Laboratory data

- Sr (fcc): Sommerfeld coefficient (measured) 3.6 mJ/(mol K²)
- Sb (rhombohedral): Sommerfeld coefficient (measured) 0.11 mJ/(mol K²)
- In (normal state): Sommerfeld coefficient (measured) 1.59 mJ/(mol K²)
- CeMg (Pm-3m, CsCl type, low-temperature value, magnetically ordered state): Sommerfeld coefficient (measured) 40 mJ/(mol K²)